Computed values

1. CaPb3Te4 (R-3m, rhombohedral), temperature: 300: r2SCAN+rVV10 phonon thermal conductivity along the c axis at 300 K from r2SCAN Boltzmann transport calculations 1.05 W/(m·K)
2. HgCd2S3 (I-4m2), temperature: 300: r2SCAN+rVV10 phonon thermal conductivity along the c axis at 300 K from r2SCAN Boltzmann transport calculations 0.65 W/(m·K)
3. KTlIn2Te4 (I422), temperature: 300: r2SCAN+rVV10 phonon thermal conductivity along the c axis at 300 K from r2SCAN Boltzmann transport calculations 1.15 W/(m·K)
4. AlAuTe4Zn2 (Pmn2_1, orthorhombic), temperature: 300: r2SCAN+rVV10 phonon thermal conductivity along the c axis at 300 K from r2SCAN Boltzmann transport calculations 1.32 W/(m·K)
5. AuO2Sc (R-3m, rhombohedral), temperature: 300: r²SCAN phonon thermal conductivity along the c axis at 300 K from r2SCAN Boltzmann transport calculations 21.66 W/(m·K)
6. As7In4Rb9 (P-1, triclinic), temperature: 300: r²SCAN phonon thermal conductivity along the c axis at 300 K from r2SCAN Boltzmann transport calculations 0.35 W/(m·K)
7. Al4Ga2O9 (P-3c1, trigonal), temperature: 300: r²SCAN phonon thermal conductivity along the c axis at 300 K from r2SCAN Boltzmann transport calculations 17.69 W/(m·K)
8. AlN (Fm-3m, cubic), temperature: 300, grain: 20: r²SCAN phonon thermal conductivity along the c axis at 300 K from r2SCAN Boltzmann transport calculations 75.32 W/(m·K) [experiment: AlN (P63mc): thermal conductivity 260 W/(m K) (ceramic, >99.8% purity)]
9. AgGaTe3Zn (I-42d, tetragonal), temperature: 300: r2SCAN+rVV10 phonon thermal conductivity along the c axis at 300 K from r2SCAN Boltzmann transport calculations 2.07 W/(m·K)